With DFT-r2SCAN, we obtain for Fe2MgY2 (P4/mbm, no. 127) a formation energy of 0.1 eV/atom. With DFT-r2SCAN, we obtain for NbNiV (Imma, no. 74) a formation energy of -0.1 eV/atom.